According to r2SCAN+U, Rb₂Cr₃MoF₁₂ (C2/m, monoclinic) has a net magnetic moment per formula unit of 8.00 μB. At the AM05 level, K2IrF6 (P-3m1) (remark: other calculations of this phase find no net moment) shows a net magnetic moment of 0.99 μB per formula unit.